Simulation summary

[r²SCAN + spin-orbit coupling] NiPd in Cmcm: net spin magnetization = 0.51 T
[r²SCAN + spin-orbit coupling] Hf2Co3Zn in R-3m: net spin magnetization = 0.44 T
[r²SCAN + spin-orbit coupling] Fe3Co in P2_1/m: net spin magnetization = 2.49 T [lab value: Fe3Co (phase not stated): saturation magnetisation = 2.504 T (298 K)]
[r²SCAN + spin-orbit coupling] RbCr(C2O4)2·2H2O in C2/m: net spin magnetization = 0.14 T
[r²SCAN + spin-orbit coupling] CuMnCl6 in C2/m: net spin magnetization = 0.13 T
[r²SCAN + spin-orbit coupling] Co6Ni5Rh in Cmmm: net spin magnetization = 1.42 T
[r²SCAN + spin-orbit coupling] Fe2Rh5Ge in Pbam: net spin magnetization = 1.07 T
[r²SCAN + spin-orbit coupling] MnNi3 in Pmmm: net spin magnetization = 1.45 T [lab value: MnNi3 (Cu3Au(L1_2) type, ordered, Pm-3m): saturation magnetisation = 1.09 T (extrapolated to 0 K, highest reported value)]
[r²SCAN + spin-orbit coupling] CsCrGe2Br8 in P-3: net spin magnetization = 0.09 T
[r²SCAN + spin-orbit coupling] Fe3Ni in I4/mmm: net spin magnetization = 2.27 T
[r²SCAN + spin-orbit coupling] Ti4MnCo in P4/mmm: net spin magnetization = 0.50 T
[r²SCAN + spin-orbit coupling] FeRh3Pt2 in P4/mmm: net spin magnetization = 0.16 T